* Ca2O7V2 [#2], gap: G0W0: G0W0 from r²SCAN theoretical smallest direct gap from G₀W₀, neglecting the electron–hole interaction 5.21 eV